Cs$_2$NbAt$_2$Br$_4$ (I4/mmm) by DFT-HSE06 => sizes of the largest moments within atomic spheres (Nb) 0.70 μB
sodium uranium oxide NaU$_3$O$_8$ (P$\bar{6}$2m) by DFT-HSE06 => sizes of the largest moments within atomic spheres (U) 0.88 μB
sodium osmium fluoride NaOsF$_8$ (P4/nmm) by DFT-HSE06 => sizes of the largest moments within atomic spheres (Os) 0.51 μB
Ca2NiTe4O10Cl2 (P-1) by DFT-HSE06 => sizes of the largest moments within atomic spheres (Ni) 1.69 μB
cobalt protactinium fluoride CoPaF$_6$ (R$\bar{3}$) by DFT-HSE06 => sizes of the largest moments within atomic spheres (Co) 2.66 μB, sizes of the largest moments within atomic spheres (Pa) 0.81 μB
sodium iridium oxide Na$_5$IrO$_6$ (C2/m) by DFT-HSE06 => sizes of the largest moments within atomic spheres (Ir) 0.84 μB, sizes of the largest moments within atomic spheres (O) 0.21 μB
barium strontium uranium oxide Ba$_3$SrU$_2$O$_9$ (C2) by DFT-HSE06 => sizes of the largest moments within atomic spheres (U) 0.86 μB
MnIn2CrO6 (P1) by DFT-HSE06 => sizes of the largest moments within atomic spheres (Mn) 3.37 μB, sizes of the largest moments within atomic spheres (Cr) 2.43 μB
manganese iron vanadium oxide Mn$_3$Fe$_4$V$_6$O$_{24}$ (P$\bar{1}$) by DFT-HSE06 => sizes of the largest moments within atomic spheres (Mn) 4.16 μB, sizes of the largest moments within atomic spheres (Fe) 4.00 μB
strontium cobalt manganese oxide Sr$_3$CoMn$_2$O$_9$ (C2/m) by DFT-HSE06 => sizes of the largest moments within atomic spheres (Co) 3.02 μB, sizes of the largest moments within atomic spheres (Mn) 2.60 μB, sizes of the largest moments within atomic spheres (O) 0.21 μB
KCuSbBr$_6$ (C2) by DFT-HSE06 => sizes of the largest moments within atomic spheres (Cu) 0.59 μB
yttrium chromium tungsten oxide YCrWO$_6$ (P$\bar{3}$1c) by DFT-HSE06 => sizes of the largest moments within atomic spheres (Cr) 2.45 μB
lithium nickel rhodium oxide Li$_2$NiRh$_2$O$_6$ (C2/m) by DFT-HSE06 => sizes of the largest moments within atomic spheres (Ni) 1.17 μB, sizes of the largest moments within atomic spheres (Rh) 0.37 μB, sizes of the largest moments within atomic spheres (O) 0.16 μB
potassium iron chloride K$_2$FeCl$_4$ (P2$_1$) by DFT-HSE06 => sizes of the largest moments within atomic spheres (Fe) 3.48 μB
rubidium copper manganese bromide Rb$_2$CuMnBr$_6$ (I4/mmm) by DFT-HSE06 => sizes of the largest moments within atomic spheres (Mn) 4.39 μB, sizes of the largest moments within atomic spheres (Cu) 0.48 μB
barium cobalt ruthenium oxide Ba$_2$CoRuO$_6$ (C2/m) by DFT-HSE06 => sizes of the largest moments within atomic spheres (Co) 3.00 μB, sizes of the largest moments within atomic spheres (Ru) 1.54 μB, sizes of the largest moments within atomic spheres (O) 0.26 μB
barium copper oxide Ba$_{10}$Cu$_5$O$_{17}$ (P$\bar{1}$) by DFT-HSE06 => sizes of the largest moments within atomic spheres (Cu) 0.74 μB, sizes of the largest moments within atomic spheres (O) 0.33 μB
KSr(CO3)2 (C2/c) by DFT-HSE06 => sizes of the largest moments within atomic spheres (O) 0.12 μB
cesium rubidium zirconium chloride Cs$_2$RbZrCl$_6$ (R$\bar{3}$m) by DFT-HSE06 => sizes of the largest moments within atomic spheres (Zr) 0.56 μB
Sr2ZnTaO6 (C2/m) by DFT-HSE06 => sizes of the largest moments within atomic spheres (O) 0.18 μB, sizes of the largest moments within atomic spheres (Zn) 0.12 μB
cobalt oxide Co$_5$O$_8$ (C2) by DFT-HSE06 => sizes of the largest moments within atomic spheres (Co) 2.48 μB
Tl2CrUCl8 (P-1) by DFT-HSE06 => sizes of the largest moments within atomic spheres (Cr) 3.41 μB, sizes of the largest moments within atomic spheres (U) 1.87 μB
sodium silver manganese chloride Na$_2$Ag$_2$MnCl$_6$ (C2/m) by DFT-HSE06 => sizes of the largest moments within atomic spheres (Mn) 4.49 μB
Y2FeSbO7 (Imma) by DFT-HSE06 => sizes of the largest moments within atomic spheres (Fe) 4.06 μB